Simulation summary

According to r2SCAN meta-GGA, BaB2C2 in I4/mcm has a unit-cell volume of 266.0 Å³ and a number of formula units Z of 4.
At the r²SCAN+D3 level, monoclinic NHCl4 in C2/m shows a unit-cell volume of 545.0 Å³ and a number of atoms in the cell of 24.
According to DFT-LDA, hexagonal GaS has a unit-cell volume of 165.2 Å³ and a number of atoms in the cell of 8.
At the DFT-LDA level, B1 TaC shows a unit-cell volume (Z = 4) of 86.25 Å³ and a volume per atom of 10.78 Å³.
According to r2SCAN meta-GGA, alpha-quartz-type BPO4 has a unit-cell volume (18 atoms) of 172.6 Å³ and a volume per atom of 9.590 Å³.
According to rVV10, hexagonal CeHI2 in P63/mmc has a unit-cell volume (Z = 2) of 233.1 Å³.
At the r2SCAN meta-GGA level, cubic intermetallic TaRuCu4 in F-43m shows a unit-cell volume (24 atoms) of 300.9 Å³ and a volume per atom of 12.54 Å³.
According to HSE06 hybrid DFT, monoclinic NaKN2Cl in C2/m has a unit-cell volume (Z = 4) of 413.3 Å³.
At the PBE+D3(BJ) level, trigonal ordered InSe0.5S0.5 in P3m1 shows a unit-cell volume of 221.9 Å³, a number of atoms in the cell of 8 and a volume per atom of 27.74 Å³.
At the r²SCAN+rVV10 level, Ca2Ni3Ge in R-3m shows a unit-cell volume (hexagonal axes, Z = 3) of 282.2 Å³.
At the DFT (PBEsol) level, GdCu2Al3 in P6/mmm shows a unit-cell volume of 98.24 Å³ and a number of atoms in the cell of 6.
According to HSE06 hybrid DFT, orthorhombic Hg3SeS2 in Imm2 has a unit-cell volume of 325.1 Å³, a number of atoms in the cell of 12 and a volume per atom of 27.09 Å³.
According to r2SCAN meta-GGA, Lu in P63/mmc has a unit-cell volume of 57.92 Å³ and a number of atoms in the cell of 2.
At the r2SCAN meta-GGA level, BiZr3F15 in P-1 shows a unit-cell volume of 1035 Å³ and a number of formula units Z of 4.
At the r2SCAN meta-GGA level, tetragonal Li3PS4 in I-42m shows a unit-cell volume (16 atoms) of 312.6 Å³.
According to r²SCAN+rVV10, cubic Cs2SbCl6 in Fm-3m has a unit-cell volume of 1090 Å³ and a number of atoms in the cell of 36.